Simulation summary

| Crystal | Space group | System | experiment | Theory | Remark | Result |
|---|---|---|---|---|---|---|
| Zn₂GeSiAs₄ | I4̄2m | - | - | r²SCAN+rVV10 | - | formation energy -0.2 eV/atom |
| KYIn₂I₅Cl | P1 | - | - | PET-MAD-S 1.6 (machine-learned potential) | - | lowest optical phonon at the zone centre (negative if imaginary) 22.11 cm⁻¹ |
| Tl2TcCl2F4 | C2/m | - | - | r²SCAN shifted to the HSE06 gap | - | refractive index at 589 nm (at 25° from c) 1.88; refractive index at 589 nm (along b) 1.93; refractive index at 589 nm (at 22° from a) 2.05 |
| KPbBeBr₅ | C2/c | - | - | r²SCAN+rVV10 | - | volume 33 Å³/atom |
| CsRbH2Cl4 | I422 | - | - | r2SCAN | - | static dielectric constant 8 |
| InGaP2 | Cmmm | - | - | GFN1-xTB (tight binding) | - | volume 25 Å³/atom |
| PrNi₅ | P6/mmm | - | Debye temperature = 230 K (hexagonal) | r2SCAN | metallic, and in good metals electrons carry most of the heat | bulk over shear modulus 2.24; longitudinal sound speed 5.30 km/s; transverse sound speed 2.80 km/s; mean sound speed 3.13 km/s; Debye temperature 388 K; minimum lattice thermal conductivity 1.1 W/(m K) |
| La2Al2Ge3 | C2/m | - | - | r2SCAN | - | plasma frequency 2.38 eV; rms Fermi velocity 3.17 ×10⁵ m/s; resistivity times mean free path 30.1 ×10⁻¹⁶ Ω m²; lowest plasma frequency 1.99 eV; highest plasma frequency 2.76 eV; resistivity times mean free path along best axis 23.3 ×10⁻¹⁶ Ω m² |
| Sc₂Se₃ | Fddd | point defect Brᵢ | - | r²SCAN, against HSE06's band edges | - | defect's donor level, below the conduction-band bottom 0.18 eV; defect's acceptor level, above the valence-band top 1.28 eV; defect's deepest level, from the nearer band edge 0.18 eV |
| Ca₂PbO₄ | Pbam | - | - | r2SCAN | - | energy above hull 0.0 meV/atom; cohesive energy 4.98 eV/atom; density 6.04 g/cm³; formation energy with spin-orbit coupling -2.329 eV/atom |
| film of stannite-type Cu₂CdGeTe₄(001) on hexagonal MoTe₂(0001) | - | - | - | r²SCAN+rVV10 with HSE06 band edges | - | valence offset (film less substrate) 0.701 eV; conduction offset (film less substrate) 0.0175 eV |
| UO2At | Cmcm | - | - | r²SCAN+rVV10 | - | mean electron effective mass 3.80 m_e |